Simulation summary

We ran r²SCAN+D3(BJ) on monoclinic NbWS₂Te₂ in Cm, No. 8 and found that its unit cell volume is 263.1 Å³ and its number of atoms in the cell is 12. We ran r²SCAN+rVV10 on monoclinic CoGaSn₂Sb₃ in Cm, No. 8 and found that its conventional cell volume (14 atoms) is 353.5 Å³ and its volume per atom is 25.25 Å³. When tetragonal Cd₂SnGeAs₄ in I4̄, No. 82 is calculated with DFT-LDA, the volume of the unit cell is 411.5 Å³, the number of formula units Z is 2 and the volume per atom is 25.72 Å³. When cubic Rh₂As in Fm3̄m, No. 225 is calculated with r²SCAN, the unit cell volume is 184.9 Å³ and the number of atoms in the cell is 12. We ran GGA-PBEsol on tetragonal FePtNi₂ in I4̄m2, No. 119 and found that its unit cell volume is 95.33 Å³ and its number of formula units Z is 2. When rhombohedral Be₂CO₄ in R3̄, No. 148 is calculated with r²SCAN, the unit cell volume (hexagonal axes) is 936.2 Å³ and the number of formula units Z is 18. When Mg2InN in P63/mmc is calculated with PET-OMAD-S (machine-learned potential), the volume of the conventional unit cell is 132.8 Å³, the number of atoms in the cell is 8 and the volume per atom is 16.60 Å³. When tetragonal Zr₂CuHg in P4/mmm, No. 123 is calculated with PET-OMat-S (machine-learned potential), the unit cell volume (4 atoms) is 77.80 Å³. We ran DFT-LDA on Cu3Ni in P-6m2 and found that its unit cell volume (4 atoms) is 42.47 Å³. We ran r²SCAN on orthorhombic Ag₂Cu₇ in Immm, No. 71 and found that its cell volume (18 atoms) is 230.8 Å³. We ran r²SCAN on orthorhombic La₂Rh₂H₅ in Imma, No. 74 and found that its volume of the conventional unit cell is 428.4 Å³, its number of formula units Z is 4 and its volume per atom is 11.90 Å³. When trigonal AlBNAs in P3m1, No. 156 is calculated with DFT-LDA, the cell volume (4 atoms) is 48.43 Å³ and the volume per atom is 12.11 Å³. When trigonal In₃Ag₂Co₂Sb₃ in P3m1, No. 156 is calculated with optPBE-vdW, the volume of the conventional unit cell is 224.0 Å³, the number of atoms in the cell is 10 and the volume per atom is 22.40 Å³. We ran MACE-MPA-0 (machine-learned potential) on orthorhombic Ir₂PtNi in Cmcm, No. 63 and found that its volume of the unit cell (Z = 4) is 224.3 Å³. We ran rVV10 on triclinic Hf₂SnSTe₄Se in P1, No. 1 and found that its volume of the conventional unit cell is 276.3 Å³, its number of formula units Z is 1 and its volume per atom is 30.70 Å³. When MgIn2 in C2/c is calculated with GGA-PBEsol, the unit cell volume is 564.2 Å³ and the number of formula units Z is 8.